La2Ti4Pd3Rh (space group Amm2)
functional: PBEsol
remark: doubtful: it relaxed to a cell whose proportions differ from the given one's by over 8%
unit cell volume (20 atoms): 399.0 Å³

monoclinic CO3Sr (space group P21/m)
functional: r2SCAN
unit cell volume: 133.1 Å³
number of atoms in the cell: 10
volume per atom: 13.31 Å³

Au2MnSiSe4 (space group I-42m)
functional: PBEsol
unit cell volume (Z = 2): 378.8 Å³
volume per atom: 23.68 Å³

hexagonal AlCoSc3 (space group P63/mmc)
functional: PBEsol
unit cell volume (Z = 2): 194.8 Å³

GeSnC2 (space group P-6m2)
functional: LDA
unit cell volume: 64.98 Å³
number of formula units Z: 1

rhombohedral AsBGaP (space group R3m)
functional: optB88-vdW
unit cell volume (hexagonal axes): 213.4 Å³
number of atoms in the cell: 12

tetragonal CoMnSn4 (space group I422)
functional: PBEsol
unit cell volume (Z = 2): 220.1 Å³

orthorhombic Rh2Si (space group Pnma)
functional: r2SCAN
unit cell volume (Z = 4): 157.6 Å³
volume per atom: 13.13 Å³

orthorhombic Ag6AlBi (space group Pmm2)
functional: MACE-MPA-0 (machine-learned potential)
unit cell volume (8 atoms): 155.2 Å³

Pb5SnS5Te (space group P3m1)
functional: r2SCAN+rVV10
unit cell volume (Z = 1): 338.6 Å³

monoclinic CsKLi2Se4Zr (space group P2)
functional: r2SCAN
unit cell volume: 279.2 Å³
number of atoms in the cell: 9
volume per atom: 31.02 Å³

tetragonal MoTe4Ti4 (space group I4/m)
functional: r2SCAN+rVV10
unit cell volume: 402.3 Å³
number of atoms in the cell: 18
volume per atom: 22.35 Å³

rhombohedral Li2NbOsS6 (space group R-3)
functional: PBEsol
unit cell volume (hexagonal axes, 30 atoms): 512.4 Å³

monoclinic B2FeO6Sn2 (space group C2/m)
functional: r2SCAN+U+rVV10
unit cell volume (Z = 2): 282.0 Å³
volume per atom: 12.82 Å³

orthorhombic Au3Si2Sr (space group Cmcm)
functional: r2SCAN+rVV10
unit cell volume (24 atoms): 462.0 Å³

trigonal CdCuO2 (space group P3m1)
functional: MACE-MPA-0 (machine-learned potential)
unit cell volume (Z = 1): 56.86 Å³